compound  symmetry  theory  remark  magnetic moment [μB/formula unit]
RbLuO2  No. 166  DFT (r2SCAN)  -  0.00
Sr3Cu2Tc3O10  P1  r2SCAN+U  -  0.00
SnVSbO6  No. 163  r2SCAN+U  -  0.00
La3NiAlS7  No. 173  DFT (r2SCAN)  -  0.00
BaSr2F6  No. 189  PBE0  -  0.00
Sr4V3RuO12  Im-3m  DFT (r2SCAN)  another spin order may be lower  1.0
GeSbS3  No. 148  r2SCAN+rVV10  -  0.00
ThCr2Si2  I4/mmm  DFT-PBEsol  -  0.00
WAl  No. 227  DFT (r2SCAN)  -  0.00
In3S4  No. 65  DFT (r2SCAN)  -  0.00
AlO(OH)  No. 43  DFT (r2SCAN)  -  0.00
AsS2  C2/m  r2SCAN+rVV10  -  0.00